First-principles data

1. hexagonal Ba₄CuRhZn₂ (P6̄m2): r2SCAN+rVV10 bulk modulus B_0 19 GPa
2. rhombohedral BaCaSe₂ (R3m): r2SCAN+rVV10 average Bader volume of Ba 28.3 Å³, average Bader volume of Ca 14.3 Å³, average Bader volume of Se 39.7 Å³
3. (100)-oriented B2 RhTi surface, terminated by half a layer of Ti, with Rh beneath: r2SCAN change in distance of the outermost Ti atoms from the slab midplane on relaxation -0.28 angstrom
4. ZrPd2P2 (P-3m1): r2SCAN bare Drude plasma energy 5.75 eV, lowest principal unscreened plasma frequency 5.54 eV, lowest plasmon energy 19.32 eV, solar absorptivity of the opaque material 45 %, visible light transmittance of a 10 nm film 32 %, hyperbolic bandwidth 0.00 eV